First-principles data

Compound & Space group & Functional & Mean radius of the first coordination shell around the bromine site [Å] \\
\hline
ClBr & P2$_{1}$/c, #14 & r2SCAN+D3(BJ) & 2.179 \\